{"formula": "monoclinic BaCa3Pd", "sg": "Cm", "xc": "r2SCAN", "states at the Fermi level per eV per atom of its element (Ba 5d)": 1.01, "states at the Fermi level per eV per atom of its element (Ca 3d)": 0.43, "states at the Fermi level per eV per atom of its element (Pd 4d)": 0.042}
{"formula": "tetragonal K2MgSnS4", "sg": "I-4", "xc": "r2SCAN+rVV10", "nearest neighbours (Sn–S) [Å]": 2.40, "nearest neighbours (Mg–S) [Å]": 2.43, "nearest neighbours (K–S) [Å]": 3.06}
{"formula": "NiRhPt6", "sg": "P4/mmm", "xc": "r2SCAN", "log moment slope with log volume": 1.86, "hydrostatic bulk modulus [GPa]": 254}
{"formula": "monoclinic Na3GaS3", "sg": "P21/c", "xc": "HSE06", "calculated band gap [eV]": 3.98}
{"formula": "Rb2ScInI4Br2", "sg": "P-1", "xc": "r2SCAN", "remark": "doubtful", "electron effective mass [electron masses]": 1.16}
{"formula": "triclinic MgFe2NbO6", "sg": "P1", "xc": "r2SCAN+U", "calculated least direct gap [eV]": 2.33}
{"formula": "monoclinic GeSn4C", "sg": "Cm", "xc": "HSE06", "remark": "without LO-TO splitting", "highest zone-center phonon [cm⁻¹]": 615}
{"formula": "orthorhombic Y3Pd4Si4", "sg": "Immm", "xc": "r2SCAN", "interband ε2 (0.5 eV)": 33, "interband ε2 (0.75 eV)": 20, "interband ε2 (1 eV)": 16, "interband ε2 (1.25 eV)": 19, "interband ε2 (1.5 eV)": 18, "interband ε2 (2 eV)": 17}
{"formula": "Ga2AsP(112) [zincblende (110)] grown on CuGaSe2(110), coincidence cell 2", "xc": "r2SCAN+rVV10 with dielectric-dependent hybrid r2SCAN band edges", "remark": "not checked against measurements", "valence offset (film less substrate) [eV]": 0.00, "conduction offset (film less substrate) [eV]": 0.52}
{"formula": "monoclinic vanadium(III) sulphate (V2(SO4)3)", "sg": "C2/c", "case": "at 300 K", "xc": "r2SCAN+U", "median speed (heat carriers) [km/s]": 3.3}
{"formula": "monoclinic Fr2Fe2Cl7", "sg": "Cm", "xc": "r2SCAN+U+rVV10", "electrons per atom (filled shells, Fe 3d)": 6.0, "band centre from the valence band top (filled shells, Fe 3d) [eV]": -4.75, "electrons per atom (filled shells, Cl 3p)": 5.6, "band centre from the valence band top (filled shells, Cl 3p) [eV]": -2.25}
{"formula": "monoclinic CaCoF5", "sg": "C2/c", "xc": "r2SCAN+U", "elastic constant (C44) [GPa]": 34.2, "elastic constant (C55) [GPa]": 55.8, "elastic constant (C66) [GPa]": 16.6, "elastic constant (C15) [GPa]": 50.1, "elastic constant (C25) [GPa]": -20.2, "elastic constant (C35) [GPa]": -25.2}